Within PET-OMat-S (machine-learned potential), L12 PdCu₃ is found to have a volume of the unit cell of 51.06 Å³, a number of atoms in the cell of 4 and a volume per atom of 12.77 Å³.
Y3GaO (space group Cmcm) was studied in r2SCAN meta-GGA, where its volume of the unit cell (20 atoms) equals 421.4 Å³ and its volume per atom equals 21.07 Å³.
HfGaAl2 (space group Fmmm) was studied in HSE06 hybrid DFT, where its volume of the unit cell (Z = 4) equals 274.9 Å³.
Within DFT (PBEsol), WRu₄ (space group I4/m) is found to have a volume of the unit cell of 138.5 Å³, a number of formula units Z of 2 and a volume per atom of 13.85 Å³.
cupric oxide (CuO) (space group Fm3̄m) was studied in DFT (PBE) (remark: doubtful), where its volume of the unit cell (Z = 4) equals 76.54 Å³.
CuSn₂ (space group I4/mmm) was studied in RPBE, where its volume of the unit cell (Z = 2) equals 137.8 Å³ and its volume per atom equals 22.96 Å³.
Y₂NiAg (space group Amm2) was studied in MACE-MPA-0 (machine-learned potential), where its volume of the unit cell equals 181.8 Å³ and its number of atoms in the cell equals 8.
Within optB88-vdW, B2 ruthenium aluminide (space group Pm3̄m) is found to have a volume of the unit cell of 27.09 Å³ and a number of formula units Z of 1.